Simulation summary

r2SCAN+rVV10 predicts that RhLa6Se5 (space group C2/m, No. 12) has a partial DOS of La 5d states at E_F per eV and La atom of 0.99, a partial DOS of La 4f states at E_F per eV and La atom of 0.10, a partial DOS of Rh 4d states at E_F per eV and Rh atom of 0.14 and a partial DOS of Se 4p states at E_F per eV and Se atom of 0.062.

r2SCAN meta-GGA gives Pd2CaP2 (space group P4/nmm, No. 129) a partial DOS of Ca 3d states at E_F per eV and Ca atom of 0.25, a partial DOS of Pd 4d states at E_F per eV and Pd atom of 0.32 and a partial DOS of P 3p states at E_F per eV and P atom of 0.43.

r2SCAN meta-GGA gives Au4MgLa2Si3 (space group P-4m2, No. 115) a partial DOS of La 5d states at E_F per eV and La atom of 0.65, a partial DOS of La 4f states at E_F per eV and La atom of 0.091, a partial DOS of Au 5d states at E_F per eV and Au atom of 0.084 and a partial DOS of Si 3p states at E_F per eV and Si atom of 0.29.

r2SCAN meta-GGA predicts that NdMn2 (space group Ama2) has a partial DOS of Nd 5d states at E_F per eV and Nd atom of 0.75 and a partial DOS of Mn 3d states at E_F per eV and Mn atom of 0.36.

r2SCAN+rVV10 gives AuLa5Se4 (space group Immm, No. 71) a partial DOS of La 5d states at E_F per eV and La atom of 0.93, a partial DOS of La 4f states at E_F per eV and La atom of 0.14, a partial DOS of Au 5d states at E_F per eV and Au atom of 0.11 and a partial DOS of Se 4p states at E_F per eV and Se atom of 0.072.

r2SCAN meta-GGA predicts that Ni7GeSi2 (space group I4/mmm) has a partial DOS of Ni 3d states at E_F per eV and Ni atom of 0.40, a partial DOS of Ge 4s states at E_F per eV and Ge atom of 0.026, a partial DOS of Ge 4p states at E_F per eV and Ge atom of 0.28 and a partial DOS of Si 3p states at E_F per eV and Si atom of 0.26.

r2SCAN meta-GGA gives Y3RuAg (space group C2/m) a partial DOS of Y 4d states at E_F per eV and Y atom of 0.70, a partial DOS of Ru 4d states at E_F per eV and Ru atom of 0.24 and a partial DOS of Ag 4d states at E_F per eV and Ag atom of 0.050.

r2SCAN meta-GGA predicts that Sn3CuLa2 (space group Cm, No. 8) has a partial DOS of La 5d states at E_F per eV and La atom of 0.94, a partial DOS of La 4f states at E_F per eV and La atom of 0.089, a partial DOS of Cu 3d states at E_F per eV and Cu atom of 0.090, a partial DOS of Sn 5s states at E_F per eV and Sn atom of 0.038 and a partial DOS of Sn 5p states at E_F per eV and Sn atom of 0.36.

r2SCAN meta-GGA predicts that GaAuCu2 (space group P4/mmm, No. 123) has a partial DOS of Cu 3d states at E_F per eV and Cu atom of 0.10, a partial DOS of Au 5d states at E_F per eV and Au atom of 0.095, a partial DOS of Ga 4s states at E_F per eV and Ga atom of 0.078 and a partial DOS of Ga 4p states at E_F per eV and Ga atom of 0.47.

r2SCAN meta-GGA predicts that Al2Au3Cu2 (space group Immm, No. 71) has a partial DOS of Cu 3d states at E_F per eV and Cu atom of 0.054, a partial DOS of Au 5d states at E_F per eV and Au atom of 0.065 and a partial DOS of Al 3p states at E_F per eV and Al atom of 0.26.